Simulation summary

formula, symmetry, theory, remark, result
Mg2AgIn, I4/mmm, r2SCAN, -, unit-cell volume 161.7 Å³; number of atoms in the cell 8
Pd₂GeSi, "Pmm2, No. 25", PBEsol, -, unit cell volume 58.66 Å³; number of formula units Z 1; volume per atom 14.66 Å³
Cd₈S₃O₂SeTe₂, "Pmm2, No. 25", SevenNet-l3i5 (machine-learned potential), -, volume of the conventional unit cell (16 atoms) 417.1 Å³
Zr₂AgSi, "P4/mmm, No. 123", r2SCAN+rVV10, -, cell volume V 73.21 Å³; number of formula units Z 1
FeInO₄, "I4₁md, No. 109", HSE06, doubtful: this method may have relaxed the cell to another structure than the given one, volume of the unit cell (Z = 4) 283.6 Å³
C11H15N3O5, P21, r2SCAN+rVV10, -, conventional cell volume 615.4 Å³; number of atoms in the cell 68; volume per atom 9.050 Å³
Ba₂SnO₃, "P3̄m1, No. 164", r2SCAN, -, volume of the conventional unit cell (Z = 2) 254.4 Å³; volume per atom 21.20 Å³
body-centered cubic Ta, -, PET-OMat-S (machine-learned potential), -, unit cell volume (2 atoms) 36.50 Å³
Sr₂RuAlO₆, "Fm3̄m, No. 225", OFR2, not the ground state, volume of the conventional unit cell 454.8 Å³; number of atoms in the cell 40
TaNb2P3, Cmmm, MACE-MPA-0 (machine-learned potential), -, volume of the conventional unit cell (24 atoms) 380.5 Å³; volume per atom 15.86 Å³
BiSb₃Se₆, "Pm, No. 6", rVV10, -, cell volume V 287.1 Å³; number of atoms in the cell 10
Rh₃Co₂Al₅, "C2/m, No. 12", PBE, -, volume of the conventional unit cell (Z = 2) 256.4 Å³
In₂Al₂PAs₃, "Cmm2, No. 35", PBEsol, -, cell volume V 394.5 Å³; number of formula units Z 2
Ce₂NbReN₆, "P2₁/c, No. 14", r2SCAN, -, conventional cell volume 245.0 Å³; number of atoms in the cell 20
Tl₂GeIBr₃, "I4mm, No. 107", r2SCAN+rVV10, -, volume of the conventional unit cell 487.8 Å³; number of atoms in the cell 14
HfTi₃N₂, "Amm2, No. 38", r2SCAN, -, volume of the unit cell 157.3 Å³; number of formula units Z 2
In2CrO3, P21/c, r2SCAN+U, -, unit cell volume (48 atoms) 740.6 Å³
CoNiZr₂O₆, "R3, No. 146", CHGNet 0.3.0 (machine-learned potential), -, "unit cell volume (hexagonal axes, Z = 3) 357.7 Å³"
La₂Au₁₂Ga₇, "P3̄, No. 147", r2SCAN, -, cell volume V 403.8 Å³; number of atoms in the cell 21
GeCSi₆, "Cm, No. 8", PBEsol, -, unit cell volume 287.1 Å³; number of atoms in the cell 16
RuNi₅, "Amm2, No. 38", r2SCAN, -, unit-cell volume 134.2 Å³; number of formula units Z 2
hexagonal Mn₃Ge, -, r2SCANh, -, volume of the unit cell 124.0 Å³; number of formula units Z 2; volume per atom 15.50 Å³
VW2, Fmmm, RPBE, -, conventional cell volume (12 atoms) 186.1 Å³
Sc₂Al₂As₃N, "I4/mmm, No. 139", PBEsol+SOC, -, volume of the conventional unit cell 274.4 Å³; number of atoms in the cell 16